formula, symmetry, method, result
PdMo8, "I4/mmm, No. 139", DFT (r2SCAN), cell volume V 281.8 Å³; number of atoms in the cell 18; volume per atom 15.65 Å³
Ag8Al2P, C2/m, DFT (PBEsol), cell volume V (Z = 2) 375.8 Å³